Computed values

SnBeAs2 (Pna2_1, #33)
functional: r²SCAN
unit cell volume: 355.4 Å³
number of atoms in the cell: 16

SnHfS4 (P2/m, #10)
functional: rVV10
cell volume V (Z = 1): 140.1 Å³

Nb3TaSbN3 (Cm, #8)
functional: r²SCAN
unit cell volume: 231.7 Å³
number of atoms in the cell: 16

VRbCl6 (C2/c, #15)
functional: r²SCAN+rVV10
unit cell volume (32 atoms): 792.6 Å³

Au5PtPdFe (Pmm2, #25)
functional: EAM (force field)
remark: not the ground state
unit cell volume: 125.3 Å³
number of formula units Z: 1
volume per atom: 15.67 Å³

Pt5Os4 (I4/mmm, #139)
functional: TM
unit cell volume: 261.8 Å³
number of atoms in the cell: 18
volume per atom: 14.54 Å³

Li5H4F (R-3m, #166)
functional: r²SCAN
cell volume V (hexagonal axes, 30 atoms): 240.9 Å³
volume per atom: 8.030 Å³

Sn2O3 (R-3)
functional: r²SCAN+rVV10
unit cell volume (hexagonal axes): 503.7 Å³
number of atoms in the cell: 30
volume per atom: 16.79 Å³